Zn3BeS4 in R3m (at 300 K) was studied in DFT-r2SCAN, where its lattice thermal conductivity equals 18 W/mK, its isotopically pure κ_ph equals 20 W/mK, its κ_L at 100 nm grain size equals 8.2 W/mK, its phonon thermal diffusivity D_ph equals 9.3 mm²/s, its constant-volume volumetric heat capacity ρc_v equals 1.97 MJ/(m³ K) and its heat-capacity-weighted phonon–phonon linewidth in per cent of frequency equals 1.2.

Sn2Cu2PtNiSc2 in P-4m2, no. 115 was studied in LAK, where its volume equals 16.9 A^3/atom.

Within r2SCAN+D4, alunite (KAl3S2O14H6) is found to have a single-crystal elastic constant C33 of 76.6 GPa, a single-crystal elastic constant C44 of 49.2 GPa and a single-crystal elastic constant C66 of 73.8 GPa.

Within DFT-r2SCAN, IrBaGe2 in Cmcm, no. 63 is found to have a CIELAB lightness L* of 69, a CIE 1976 a* coordinate of 2, a CIELAB b* of 2 and a C* of 3.

Within DFT-r2SCAN, CoSr3ON2 in P4/mmm, no. 123 is found to have a formation energy relative to the convex hull of 8 meV per atom, an E_coh per atom of 4.55 eV per atom and a mass density of 4.78 g/cm^3.

Within HSE06 + spin-orbit coupling, ordered CdTe0.25Se0.75 in Pmm2, no. 25 is found to have an undoped electrical conductivity over relaxation time at 600 K of 4.3e-05 ×10¹⁸ per Ω m s and an undoped electrical conductivity over relaxation time at 900 K of 0.0035 ×10¹⁸ per Ω m s.

PtFe in Pmma, no. 51 was studied in DFT-r2SCAN, where its Bader volume averaged over Fe sites equals 10.0 Å^3 and its Bader volume averaged over Pt sites equals 18.0 Å^3.

Within DFT-r2SCAN, the GaZn3Li (102) surface in P21/m, no. 11 is found to have an E_surf of 0.80 J m⁻².

Within r2SCAN+rVV10, Rb2SiTe3 in C2/m, no. 12 is found to have a Rb 4p orbital occupancy per atom of 6.0, an occupied Rb 4p band center relative to the valence band maximum of -10.97 eV, a Si 3p orbital occupancy per atom of 2.5, a Te 5s orbital occupancy per atom of 1.8, an occupied Te 5s band center relative to the valence band maximum of -10.16 eV and a Te 5p orbital occupancy per atom of 4.7.

Within DFT-r2SCAN, GaNiMo2 in F-43m, no. 216 (with the lattice vectors of Fe2NiGa) (remark: without LO-TO splitting) is found to have a highest-frequency Γ mode without LO–TO splitting of 318 1/cm.

Within r2SCAN+rVV10, GaHgSBr in P3m1, no. 156 is found to have a formation energy relative to the convex hull of 64 meV per atom, an E_coh per atom of 2.68 eV per atom, a mass density of 5.97 g/cm^3 and a formation energy with SOC of -0.574 eV per atom.

PoBr in C2/m, no. 12 was studied in r2SCAN+rVV10, where its Po 6p orbital occupancy per atom equals 3.6, its occupied Po 6p band center relative to the valence band maximum equals -2.97 eV, its Br 4p orbital occupancy per atom equals 5.4 and its occupied Br 4p band center relative to the valence band maximum equals -2.10 eV.

SbB3N4 in Amm2, no. 38 was studied in DFT-HSE06 (remark: doubtful: it includes the strain energy of another functional's geometry), where its ΔE_f equals -0.30 eV per atom.

Sn2Pt2NbY in Pmn21, no. 31 was studied in DFT-r2SCAN (remark: signs depend on the cell's orientation), where its piezoelectric matrix element e15 (stress-charge form) equals 0.02 C/m², its piezoelectric matrix element e24 (stress-charge form) equals 0.16 C/m², its piezoelectric matrix element e31 (stress-charge form) equals -0.03 C/m², its piezoelectric matrix element e32 (stress-charge form) equals 0.10 C/m² and its piezoelectric matrix element e33 (stress-charge form) equals 0.11 C/m².

Ga2MgBiO6 in C2/c, no. 15 was studied in DFT-r2SCAN, where its average electron effective mass equals 1.30 m0.

Within r2SCAN+rVV10, Ba2AgP in R-3m is found to have a phonon cutoff frequency of 239 1/cm, a highest LO phonon frequency at Γ of 239 1/cm, an average phonon frequency of 98 1/cm, a Debye characteristic temperature from the first moment of the phonon spectrum of 188 K, a largest phonon band gap of 44 1/cm and a ZPVE of 18.2 meV per atom.